r2SCAN+rVV10 run on rhodium(III) bromide (RhBr3) (C2/m), T/K = 300 finished: v_median of heat carriers along the axis of largest κ = 1.6 km s⁻¹, median lifetime of heat-carrying phonons along the direction of highest thermal conductivity = 19 ps
r2SCAN run on BaSm2O4 (Pnma), T/K = 300 finished: median group velocity of heat-carrying phonons along the direction of lowest thermal conductivity = 1.9 km s⁻¹, median lifetime of heat-carrying phonons along the direction of lowest thermal conductivity = 18 ps
r2SCAN+U+rVV10 run on titanium trichloride (TiCl3) (C2/c), T/K = 300 finished: median group velocity of heat-carrying phonons along the direction of lowest thermal conductivity = 1.5 km s⁻¹, median lifetime of heat-carrying phonons along the direction of lowest thermal conductivity = 9.0 ps
r2SCAN+rVV10 run on AgSbS (Pnma), T/K = 300 finished: v_median of heat carriers along the axis of largest κ = 1.3 km s⁻¹, median lifetime of heat-carrying phonons along the direction of highest thermal conductivity = 2.8 ps
r2SCAN+rVV10 run on AlGeTe (R-3m), T/K = 300 finished: v_median of heat carriers along the axis of largest κ = 1.6 km s⁻¹, median lifetime of heat-carrying phonons along the direction of highest thermal conductivity = 49 ps
r2SCAN run on sodium disilicate (Na2Si2O5) (P21/c), T/K = 600 finished: v_median of heat carriers along the axis of largest κ = 2.5 km s⁻¹, median lifetime of heat-carrying phonons along the direction of highest thermal conductivity = 1.5 ps
r2SCAN run on SrAs2O6 (P63/mcm), T/K = 300 finished: median group velocity of heat-carrying phonons along the direction of lowest thermal conductivity = 2.4 km s⁻¹, median lifetime of heat-carrying phonons along the direction of lowest thermal conductivity = 19 ps
r2SCAN+rVV10 run on 3R-ZrCl2 (R3m), at 300 K finished: median group velocity of heat-carrying phonons along the direction of lowest thermal conductivity = 1.6 km s⁻¹, median lifetime of heat-carrying phonons along the direction of lowest thermal conductivity = 48 ps
r2SCAN+rVV10 run on AsP (R-3m), T/K = 600 finished: median group velocity of heat-carrying phonons along the direction of lowest thermal conductivity = 0.98 km s⁻¹, median lifetime of heat-carrying phonons along the direction of lowest thermal conductivity = 32 ps
r2SCAN+U run on FeAu3O6 (C2/m), T/K = 300 finished: v_median of heat carriers along the axis of largest κ = 2.5 km s⁻¹, median lifetime of heat-carrying phonons along the direction of highest thermal conductivity = 20 ps
r2SCAN run on Rb2PdC2 (P-3m1), T/K = 300 finished: median group velocity of heat-carrying phonons along the direction of lowest thermal conductivity = 1.3 km s⁻¹, median lifetime of heat-carrying phonons along the direction of lowest thermal conductivity = 7.4 ps
r2SCAN run on Ti6O11(OH)2 (C2/m), at 300 K finished: median group velocity of heat-carrying phonons along the direction of lowest thermal conductivity = 2.1 km s⁻¹
r2SCAN+U run on BaFeRhO6 (P312), T/K = 300 finished: v_median of heat carriers along the axis of largest κ = 2.1 km s⁻¹, median lifetime of heat-carrying phonons along the direction of highest thermal conductivity = 7.2 ps
r2SCAN+rVV10 run on Cs2P2S6 (Immm), T/K = 300 finished: median group velocity of heat-carrying phonons along the direction of lowest thermal conductivity = 1.2 km s⁻¹, median lifetime of heat-carrying phonons along the direction of lowest thermal conductivity = 7.6 ps
r2SCAN+rVV10 run on MnPS3 (C2/m), at 600 K finished: median group velocity of heat-carrying phonons along the direction of lowest thermal conductivity = 2.1 km s⁻¹, median lifetime of heat-carrying phonons along the direction of lowest thermal conductivity = 26 ps
r2SCAN+rVV10 run on antimony telluroiodide (SbTeI) (C2/m), T/K = 300 finished: v_median of heat carriers along the axis of largest κ = 1.2 km s⁻¹, median lifetime of heat-carrying phonons along the direction of highest thermal conductivity = 7.7 ps